{"formula": "In3AsSb2", "sg": "I-4m2", "xc": "r2SCAN", "volume of the unit cell [Å³]": 395.2, "number of formula units Z": 2}
{"formula": "SmSI", "sg": "Pmmn", "xc": "PBE", "cell volume (Z = 2) [Å³]": 245.9}
{"formula": "sodium cobalt fluoride (Na5Co2F12)", "sg": "P1", "xc": "r²SCAN+U", "unit cell volume [Å³]": 240.5, "number of formula units Z": 1}
{"formula": "CsAsO2", "sg": "Pbcm", "xc": "MACE-MPA-0+D3(BJ) (machine-learned potential)", "cell volume [Å³]": 366.0, "number of formula units Z": 4}
{"formula": "indium gallium arsenide (InGa6As7)", "sg": "I-4m2", "xc": "GFN1-xTB (tight binding)", "cell volume [Å³]": 676.8, "number of atoms in the cell": 28}
{"formula": "Mg2Cd2STe3", "sg": "Cm", "xc": "PBEsol", "unit cell volume [Å³]": 494.2, "number of formula units Z": 2}
{"formula": "yttrium rhodium nickel boride (YRh2NiB)", "sg": "P4/mmm", "xc": "MACE-MPA-0 (machine-learned potential)", "volume of the unit cell [Å³]": 71.65, "number of formula units Z": 1}
{"formula": "chromium nickel arsenide (CrNiAs)", "sg": "Pmm2", "xc": "PET-OMat-S (machine-learned potential)", "volume of the conventional unit cell (6 atoms) [Å³]": 81.17}
{"formula": "BaNiSn3 intermetallic", "sg": "I4mm", "xc": "r2SCAN", "unit-cell volume [Å³]": 256.3, "number of formula units Z": 2}
{"formula": "erbium manganese carbide (ErMn2C2)", "sg": "C2/c", "xc": "PBE", "volume of the conventional unit cell [Å³]": 229.4, "number of atoms in the cell": 20}
{"formula": "potassium lithium cadmium oxide (KLiCdO2)", "sg": "P3m1", "xc": "r2SCAN", "unit cell volume [Å³]": 72.49, "number of formula units Z": 1}
{"formula": "Ga5N3As2", "sg": "Cm", "xc": "SOGGA", "unit cell volume (Z = 2) [Å³]": 299.9}
{"formula": "Ba2IrCuAl4 intermetallic", "sg": "Amm2", "xc": "PBEsol", "volume of the unit cell [Å³]": 368.3, "number of formula units Z": 2}
{"formula": "zirconium platinum tin germanide (Zr2Pt2SnGe)", "sg": "Pm", "xc": "r2SCAN", "unit cell volume [Å³]": 494.6, "number of formula units Z": 4}
{"formula": "cobalt nickel silicide (Co3Ni2Si10)", "sg": "C2/m", "xc": "LDA", "cell volume V [Å³]": 369.9, "number of atoms in the cell": 30}
{"formula": "Pd4Ag3Al intermetallic", "sg": "I4/mmm", "xc": "MACE-MPA-0 (machine-learned potential)", "unit cell volume [Å³]": 257.8, "number of atoms in the cell": 16}